{"compound": "monoclinic Pb2CdTeO6", "space_group": "C2/c", "method": "r2SCAN + spin-orbit coupling", "r2SCAN band gap with spin-orbit coupling [eV]": 2.45}
{"compound": "triclinic Cs2U2W2O13", "space_group": "P-1", "method": "r2SCAN + spin-orbit coupling", "r2SCAN band gap with spin-orbit coupling [eV]": 2.08}
{"compound": "monoclinic CaYAgSe3", "space_group": "C2/m", "method": "r2SCAN + spin-orbit coupling", "r2SCAN band gap with spin-orbit coupling [eV]": 0.91}
{"compound": "rhombohedral K2Ge(OH)6", "space_group": "R-3", "method": "r2SCAN + spin-orbit coupling", "r2SCAN band gap with spin-orbit coupling [eV]": 5.05}
{"compound": "K2TlPaS4", "space_group": "P2/m", "method": "r2SCAN + spin-orbit coupling", "r2SCAN band gap with spin-orbit coupling [eV]": 0.91}
{"compound": "monoclinic C14H10Cl4", "space_group": "P21", "method": "r2SCAN + spin-orbit coupling", "r2SCAN band gap with spin-orbit coupling [eV]": 3.96}
{"compound": "cubic Tl4SrZn3F12", "space_group": "Im-3m", "method": "r2SCAN + spin-orbit coupling", "r2SCAN band gap with spin-orbit coupling [eV]": 4.34}
{"compound": "monoclinic MgZrSe3", "space_group": "P21/m", "method": "r2SCAN + spin-orbit coupling", "r2SCAN band gap with spin-orbit coupling [eV]": 0.75}